DFT results

| formula | symmetry | functional | effective mass of electrons [m₀] |
|---|---|---|---|
| MgMn3I8 | R-3m | r2SCAN+U+rVV10 | 1.40 |
| SrCaAl2Si2O8F2 | C2 | LDA | 0.45 |
| ZnMoF5 | C2/c | r2SCAN+U | 0.64 |
| Na2NpF8 | I4/mmm | r2SCAN | 35.00 |